tetragonal Ag$_{8}$BrCl (P4/nmm, tetragonal) by rev-vdW-DF2 → conventional cell volume (20 atoms) 402.0 Å³, volume per atom 20.10 Å³